Calculated properties

SrCaFeSnO6 (space group F-43m) / PBEsol / reflectance at 589 nm 33.01 % / refractive index at 589 nm 2.463 / extinction coefficient at 589 nm 1.647 / refractive index at 193 nm 2.168 / extinction coefficient at 193 nm 1.056
Cs2PdHgBr6 (space group I4/mmm) / PBEsol (remark: doubtful: two programs disagree under PBEsol) / reflectance at 589 nm 28.14 % / extinction coefficient at 589 nm 1.406